{"formula": "monoclinic ordered Zr0.5Ti0.5Te2", "sg": "P2/m", "case": "+1.2% biaxial strain in the (100) plane", "xc": "rVV10", "volume [Å³/atom]": 30}
{"formula": "cubic RhZn7", "sg": "Fm-3m", "xc": "r²SCAN", "wavelength (dip in reflectance) [nm]": 450, "reflectance (dip in reflectance) [%]": 56}
{"formula": "rhombohedral SnP2Se3S3", "sg": "R3", "xc": "r2SCAN and r2SCAN+rVV10", "remark": "signs depend on the cell's orientation", "electrons' part of the Pockels coefficient (r33) [pm/V]": 4.31, "electrons' part of the Pockels coefficient (r22) [pm/V]": -3.24, "electrons' part of the Pockels coefficient (r11) [pm/V]": -2.13, "electrons' part of the Pockels coefficient (r13) [pm/V]": -0.21, "electrons' part of the Pockels coefficient (r51) [pm/V]": -0.35, "electrons' part of the Pockels coefficient (r41) [pm/V]": 0.00}
{"formula": "orthorhombic ScMgZr6", "sg": "Amm2", "xc": "r²SCAN", "width of hyperbolic range [eV]": 0.00, "mean interband ε2 from 800 to 2500 nm": 48}